DFT results

Crystal, Symmetry, Method, Result
lead feldspar (PbAl2Si2O8), "C2/c, No. 15", r2SCAN, electron Frohlich coupling 4.77; electron polaron binding 226 meV; electron polaron mass 3.8 m_e; hole Frohlich coupling 17.4; mean longitudinal polar phonon 44 meV
BiMg2O2(PO4), "Cmcm, No. 63", r2SCAN, electron Frohlich coupling 4.84; electron polaron binding 225 meV; hole Frohlich coupling 8.56; mean longitudinal polar phonon 43 meV
Ca3Sb2Te2S4, R-3m, r2SCAN+rVV10 and r2SCAN, electron Frohlich coupling 0.981; electron polaron binding 25 meV; electron polaron mass 0.29 m_e; hole Frohlich coupling 1.87; hole polaron binding 47 meV; hole polaron mass 1.4 m_e
Rb2Zr(IO3)6, "R-3, No. 148", r2SCAN, electron Frohlich coupling 7.06; hole Frohlich coupling 7.09; mean longitudinal polar phonon 40 meV
Zn3As2O6, Pbam, r2SCAN, electron Frohlich coupling 3.37; electron polaron binding 189 meV; electron polaron mass 3.3 m_e; hole Frohlich coupling 3.90; hole polaron binding 220 meV; mean longitudinal polar phonon 53 meV
gamma-BaP2O6, -, r2SCAN, electron Frohlich coupling 3.13; electron polaron binding 157 meV; electron polaron mass 0.97 m_e; hole Frohlich coupling 13.7; mean longitudinal polar phonon 48 meV
otavite (CdCO3), R-3c, r2SCAN, electron Frohlich coupling 3.53; electron polaron binding 152 meV; electron polaron mass 1.4 m_e; hole Frohlich coupling 6.30; mean longitudinal polar phonon 43 meV
Y2Ge2O7, P43212, r2SCAN, electron Frohlich coupling 2.00; electron polaron binding 133 meV; electron polaron mass 0.69 m_e; hole Frohlich coupling 9.22; mean longitudinal polar phonon 65 meV
β-CaAlF5, -, r2SCAN, electron Frohlich coupling 4.11; electron polaron binding 252 meV; electron polaron mass 1.5 m_e; hole Frohlich coupling 18.0; mean longitudinal polar phonon 58 meV
Zn2NI, Pnma, r2SCAN, electron Frohlich coupling 1.55; electron polaron binding 29 meV; electron polaron mass 0.26 m_e; mean longitudinal polar phonon 19 meV
La3YS6, R-3, r2SCAN+rVV10 and r2SCAN, electron Frohlich coupling 3.38; electron polaron binding 135 meV; electron polaron mass 9.2 m_e; hole Frohlich coupling 2.51; hole polaron binding 98 meV; hole polaron mass 2.5 m_e
double perovskite Sr2ScSbO6, "P21/c, No. 14", r2SCAN, electron Frohlich coupling 2.42; electron polaron binding 165 meV; electron polaron mass 1.0 m_e; mean longitudinal polar phonon 66 meV
Ba2HoInSe5, "Cmc21, No. 36", r2SCAN+rVV10 and r2SCAN, electron Frohlich coupling 1.14; electron polaron binding 25 meV; electron polaron mass 0.30 m_e; hole Frohlich coupling 2.09; hole polaron binding 46 meV; hole polaron mass 1.3 m_e
SrPtTeO6, "P312, No. 149", r2SCAN, electron Frohlich coupling 4.09; electron polaron binding 206 meV; electron polaron mass 7.4 m_e; hole Frohlich coupling 4.58; hole polaron binding 239 meV; hole polaron mass 13 m_e
YScO2Se, "P21/m, No. 11", r2SCAN, electron Frohlich coupling 2.22; electron polaron binding 105 meV; electron polaron mass 1.3 m_e; hole Frohlich coupling 2.50; hole polaron binding 120 meV; mean longitudinal polar phonon 46 meV
Sm3AuO6, "P-1, No. 2", r2SCAN, electron Frohlich coupling 4.29; electron polaron binding 222 meV; mean longitudinal polar phonon 49 meV